PdCsO6Br (P312)
functional: DFT (LDA)
volume of the conventional unit cell (9 atoms): 140.5 Å³

NbW3C4 (Cmm2)
functional: mBEEF
cell volume V: 167.7 Å³
number of formula units Z: 2

La2S2HF (Pmmn)
functional: DFT-HSE06
unit cell volume: 225.1 Å³
number of atoms in the cell: 12

NbSi2C3 (P3m1)
functional: vdW-DF
volume of the unit cell (Z = 1): 73.14 Å³

PdCoFe2 (P4/mmm)
functional: DFT-r2SCAN
remark: doubtful: it relaxed to a cell whose proportions differ from the given one's by over 8%
cell volume V: 51.00 Å³
number of formula units Z: 1
volume per atom: 12.75 Å³

VYN2 (P63/mmc)
functional: PET-OMat-S (machine-learned potential)
unit cell volume (Z = 2): 88.96 Å³
volume per atom: 11.12 Å³

Y2RuFeSi2 (P-4m2)
functional: PET-OMat-S (machine-learned potential)
unit-cell volume: 111.1 Å³
number of atoms in the cell: 6
volume per atom: 18.52 Å³

SnThRbCsS4 (P2/m)
functional: DFT-r2SCAN
unit-cell volume (Z = 1): 246.7 Å³

PbCo3N (Pm-3m)
functional: PET-OMat-S (machine-learned potential)
unit cell volume (Z = 1): 60.94 Å³
volume per atom: 12.19 Å³

YAsTe (P4/nmm)
functional: r2SCAN+rVV10
unit cell volume (6 atoms): 149.3 Å³
volume per atom: 24.89 Å³

sodium barium orthovanadate (NaBaVO4) (P-1)
functional: r2SCAN+U
cell volume V (Z = 4): 433.7 Å³

Al2PdMg (Cmcm)
functional: DFT-r2SCAN
conventional cell volume: 274.1 Å³
number of formula units Z: 4

AlIn2Ti5 (I4/mmm)
functional: DFT-r2SCAN
volume of the conventional unit cell (Z = 2): 288.0 Å³
volume per atom: 18.00 Å³

fluorite-type Ga2Au
functional: vdW-DF3-opt2
unit cell volume: 235.3 Å³
number of atoms in the cell: 12
volume per atom: 19.61 Å³

rhombohedral lanthanum oxyfluoride
functional: SevenNet-0 (machine-learned potential)
unit cell volume (hexagonal axes, Z = 6): 291.2 Å³

SnGeSi (Imm2)
functional: PET-OMat-S (machine-learned potential)
remark: doubtful
unit cell volume (Z = 2): 128.4 Å³
volume per atom: 21.40 Å³

FrNaSe (P4/nmm)
functional: DFT-r2SCAN
unit cell volume (6 atoms): 209.5 Å³

cubic perovskite barium plutonate
functional: DFT-r2SCAN
cell volume V (Z = 1): 84.80 Å³

CuAuSn8 (C222)
functional: PET-OMAD-S (machine-learned potential)
unit-cell volume: 480.3 Å³
number of atoms in the cell: 20

CaSrBr4 (P2/m)
functional: r2SCAN+D3(BJ)
volume of the unit cell: 207.7 Å³
number of formula units Z: 1

Mg3BeN2O (P4/mmm)
functional: DFT-PBEsol
cell volume (7 atoms): 71.52 Å³
volume per atom: 10.22 Å³

Bi2InAu2Ag (P-4m2)
functional: SevenNet-0 (machine-learned potential)
unit-cell volume (Z = 1): 159.7 Å³

Ni4MoReTi6 (I4/mmm)
functional: SevenNet-l3i5 (machine-learned potential)
cell volume V: 342.2 Å³
number of atoms in the cell: 24
volume per atom: 14.26 Å³

AgSrAs (P63/mmc)
functional: PBE+D3(BJ)
unit-cell volume (Z = 2): 145.4 Å³